Li2Si2O5 (LS2) in #37 / r2SCAN (remark: signs depend on the cell's orientation) / clamped-ion electro-optic coefficient r33: -0.14 pm/V / clamped-ion electro-optic coefficient r13: 0.01 pm/V / clamped-ion electro-optic coefficient r51: 0.01 pm/V / clamped-ion electro-optic coefficient r42: -0.07 pm/V / clamped-ion electro-optic coefficient r23: -0.07 pm/V